Compound	Space group	Case	measured	Functional	Remark	Result
PuTe	Fm-3m	-	-	LDA	-	near-Fermi-level density of states (DOS, window half-width ≈ 0.2 eV) 4.231 states/eV per atom; Fermi-surface average of v_F 0.665 10⁵ m/s; spin polarization ratio near the Fermi energy 93.68 %; largest local magnetic moment (spin contribution) 5.212 μ_B
In2GaP3	I-4m2	under 8 GPa pressure	-	SCAN	-	theoretical E_g 1.6 eV
TiNiPdPt	I-4m2	-	-	r2SCAN	-	unscreened Drude plasma frequency ħω_p 3.81 eV; smallest principal Drude plasma energy ħω_p 3.56 eV; lowest bulk plasmon energy 22.60 eV; absorptance averaged over the solar spectrum in the opaque limit 41 %; visible light transmittance of a 10 nm film 9 %; spectral width of the hyperbolic regime 0.00 eV
MnIr7	Fm-3m	-	-	MS0	not the ground state	near-Fermi-level density of states (DOS, window half-width ≈ 0.2 eV) 0.921 states/eV per atom; spin polarization ratio near the Fermi energy 43.29 %; largest local magnetic moment (spin contribution) 3.209 μ_B
inverse spinel cobalt ferrite	Imma	-	CoFe2O4 (Fd-3m): formation enthalpy = -1087.8 kJ/mol	r2SCAN+U	-	formation energy -1.6 eV atom⁻¹
C18H16Cl2N4O2S2	P-1	-	-	PBE0	-	theoretical E_g 4.3 eV
TaNbFe2	P4/mmm	-	-	r2SCAN	-	principal EFG component V_zz at the Ta site 0.52 ×10²¹ V/m²; EFG asymmetry (Ta) 0.00; absolute value of eQV_zz/h at the tantalum nucleus 40.0 MHz; highest-frequency Ta NQR line 8.57 MHz; principal EFG component V_zz at the Nb site -0.21 ×10²¹ V/m²; EFG asymmetry (Nb) 0.00
V5Pt	Cmmm	-	-	r2SCAN	-	min. optical phonon freq. at Γ (imag. as negative) 134.6 1/cm
TiVZn6	P-6m2	-	-	r2SCAN	-	n(Ti 3d) per atom summed over filled states 3.5; DOS-weighted average of E − E_F over occupied Ti 3d states -1.45 eV; n(V 3d) per atom summed over filled states 4.3; DOS-weighted average of E − E_F over occupied V 3d states -1.36 eV; n(Zn 3d) per atom summed over filled states 10; DOS-weighted average of E − E_F over occupied Zn 3d states -7.51 eV
BaCaAg2Au2	P-3m1	-	-	r2SCAN	-	ε_2^inter(0.5 eV) 49; ε_2^inter(0.75 eV) 31; ε_2^inter(1 eV) 15; ε_2^inter(1.25 eV) 13; ε_2^inter(1.5 eV) 20; ε_2^inter(2 eV) 14
potassium triniobate	Cmcm	Ni on the Nb site (NiNb)	-	HSE06	-	charge-state transition level (2+/3+) referenced to the VBM 0.25 eV; charge-state transition level (2+/3+) under the CBM 3.87 eV; charge-state transition level (1+/2+) referenced to the VBM 0.67 eV; charge-state transition level (1+/2+) under the CBM 3.45 eV; charge-state transition level (1-/1+) referenced to the VBM 2.11 eV; charge-state transition level (1-/1+) under the CBM 2.01 eV
C9H7BrCuN3O2	P-1	-	-	r2SCAN+rVV10	-	stiffness matrix element C45 -17.6 GPa; stiffness matrix element C46 -10.8 GPa; stiffness matrix element C56 12.1 GPa